## Mg10MnBi6Te2 (P3m1)
r²SCAN+rVV10 results
gain of the lowest order found, collinear or not, over the try's own: 10.2 meV per magnetic atom
gain of a non-collinear order with the crystal held: 7.6 meV per magnetic atom
gain of a non-collinear order over the lowest collinear one: 7.3 meV per magnetic atom
lead of the lowest order, collinear or not, over parallel spins: 77 meV per magnetic atom